Simulation summary

bunsenite (NiO), u: 6.0, double counting: following, bands: r2scan, kelvin: 600 | r2SCAN+DMFT at 600 K with U = 6 eV | percentage of magnetic-ion-derived states at the poorer edge of the DMFT gap E$_g$, reported as 0 if E$_g$ is zero or set by a wide band: 57 %
Mo$_2$AlGe$_3$ (P1, No. 1) | PBEsol+DMFT at 600 K with a fixed double counting | percentage of magnetic-ion-derived states at the poorer edge of the DMFT gap E$_g$, reported as 0 if E$_g$ is zero or set by a wide band: 0.00 %
ZnV3O7 (Pnma) | PBEsol+DMFT at 600 K | percentage of magnetic-ion-derived states at the poorer edge of the DMFT gap E$_g$, reported as 0 if E$_g$ is zero or set by a wide band: 81 %
MoCrB$_4$ (P3m1, No. 156), double counting: fixed, bands: r2scan, kelvin: 600 | r2SCAN+DMFT at 600 K with a fixed double counting | percentage of magnetic-ion-derived states at the poorer edge of the DMFT gap E$_g$, reported as 0 if E$_g$ is zero or set by a wide band: 0.00 %
Co$_3$Se$_4$ (Cmmm, No. 65), double counting: fixed, bands: r2scan, kelvin: 600 | r2SCAN+DMFT at 600 K with a fixed double counting | percentage of magnetic-ion-derived states at the poorer edge of the DMFT gap E$_g$, reported as 0 if E$_g$ is zero or set by a wide band: 0.00 %
Y$_3$Co$_{13}$Al$_2$ (Cmmm, No. 65), double counting: fixed, bands: r2scan, kelvin: 600 | r2SCAN+DMFT at 600 K with a fixed double counting | percentage of magnetic-ion-derived states at the poorer edge of the DMFT gap E$_g$, reported as 0 if E$_g$ is zero or set by a wide band: 0.00 %
Mn$_2$GeO$_4$ (Pbam, No. 55) | PBEsol+DMFT at 600 K | percentage of magnetic-ion-derived states at the poorer edge of the DMFT gap E$_g$, reported as 0 if E$_g$ is zero or set by a wide band: 0.00 %
Cr$_2$N (P$\bar{3}$1m, No. 162) | PBEsol+DMFT at 600 K | percentage of magnetic-ion-derived states at the poorer edge of the DMFT gap E$_g$, reported as 0 if E$_g$ is zero or set by a wide band: 0.00 %